zinc-blende HgTe; r²SCAN; unit cell volume: 284.6 Å³; number of atoms in the cell: 8
YScTa2Ga4As4 [C222]; PBEsol; unit cell volume (24 atoms): 412.4 Å³; volume per atom: 17.18 Å³
Nb; PBE; unit cell volume (2 atoms): 36.14 Å³; volume per atom: 18.07 Å³
Ta4Se3S3 [Pm, no. 6]; BEEF-vdW; unit cell volume: 194.4 Å³; number of formula units Z: 1
Bi2PdZrO6 [C2]; r²SCAN; unit cell volume (Z = 2): 283.2 Å³
CaMg8 [I4/mmm]; r²SCAN; unit cell volume: 439.7 Å³; number of atoms in the cell: 18; volume per atom: 24.43 Å³
vacancy-ordered double perovskite Rb2SnCl6; PBEsol; unit cell volume (Z = 4): 1031 Å³; volume per atom: 28.65 Å³
SrSnN2 [I-42d, no. 122]; r²SCAN; unit cell volume (16 atoms): 271.8 Å³; volume per atom: 16.99 Å³
HfV4W4 [Imm2, no. 44]; r²SCAN; unit cell volume: 275.3 Å³; number of atoms in the cell: 18
Zn3In2Se6 [R3]; HSE06; unit cell volume (hexagonal axes, Z = 3): 859.4 Å³; volume per atom: 26.04 Å³
lonsdaleite (C) [P63/mmc]; r²SCAN; unit cell volume (4 atoms): 22.62 Å³
YRhP [I41md]; PET-OMat-S (machine-learned potential); unit cell volume (Z = 4): 225.2 Å³
LiWO3 [Cc, no. 9]; r²SCAN+U; unit cell volume: 206.4 Å³; number of formula units Z: 4
MoSSe [P63mc, no. 186]; SevenNet-l3i5+D3(BJ) (machine-learned potential); unit cell volume (6 atoms): 110.5 Å³
HgGa4As4Se [R3m]; r²SCAN; unit cell volume (hexagonal axes): 716.0 Å³; number of formula units Z: 3
Cu4ZrSnTe6 [Cm]; MACE-MPA-0 (machine-learned potential); unit cell volume: 708.4 Å³; number of formula units Z: 2; volume per atom: 29.52 Å³